With DFT (PBEsol), we obtain for rhombohedral SrAsH [R3m] a unit cell volume (hexagonal axes) of 192.8 Å³ and a number of atoms in the cell of 9. Calculations on Ga8P2As4BiSb [I-42m] with GFN1-xTB (tight binding) yield a unit cell volume (Z = 2) of 821.1 Å³. Calculations on L10 PdFe [P4/mmm] with CHGNet 0.3.0 (machine-learned potential) (remark: doubtful: it relaxed to a cell whose proportions differ from the given one's by over 8%) yield a unit cell volume (Z = 1) of 27.72 Å³. With HSE06 hybrid DFT, we obtain for orthorhombic Zn2Hg2MgSe5 [C2221] a cell volume of 1048 Å³ and a number of formula units Z of 4. With HSE06 hybrid DFT, we obtain for monoclinic Al3ScN4 [Cm] a unit cell volume of 181.0 Å³ and a number of formula units Z of 2. Calculations on monoclinic NbLi3O4 [P21/m] with r2SCAN meta-GGA yield a volume of the unit cell (16 atoms) of 187.8 Å³. Calculations on orthorhombic Sn2SrSe4 [Ama2] with r2SCAN+rVV10 yield a unit cell volume (Z = 4) of 853.2 Å³. With r2SCAN meta-GGA, we obtain for pyrochlore Ir2Y2O7 a cell volume V of 1050 Å³, a number of formula units Z of 8 and a volume per atom of 11.93 Å³. With r2SCAN+SOC, we obtain for tetragonal Al2Ru3Ta [P4/mmm] a volume of the unit cell of 85.00 Å³ and a number of atoms in the cell of 6. With DFT (PBE), we obtain for hexagonal MoP a unit cell volume of 29.08 Å³, a number of atoms in the cell of 2 and a volume per atom of 14.54 Å³. With r2SCAN+rVV10, we obtain for La4GeSb2Te [P2/m] a unit-cell volume of 268.4 Å³ and a number of atoms in the cell of 8. Calculations on Pt2Ga3 [P-3m1] with r2SCAN meta-GGA yield a unit-cell volume of 81.80 Å³, a number of atoms in the cell of 5 and a volume per atom of 16.36 Å³. Calculations on hexagonal Os3Th7 [P63mc] with r2SCAN meta-GGA yield a volume of the conventional unit cell (Z = 2) of 551.4 Å³. Calculations on CdHg3S3Te [Pmn21] with DFT (PBEsol) yield a conventional cell volume (16 atoms) of 436.3 Å³. Calculations on trigonal ZnMgO2 [P3m1] with rigid-ion Morse (force field) yield a volume of the conventional unit cell of 142.1 Å³, a number of formula units Z of 3 and a volume per atom of 11.84 Å³. Calculations on monoclinic Mn3As4 [C2/m] with r2SCAN meta-GGA yield a unit cell volume (14 atoms) of 253.1 Å³.